Calculated properties

* SrCdSi (P-6m2): PET-MAD-S 1.6 (machine-learned potential) unit-cell volume (Z = 1) 80.45 Å³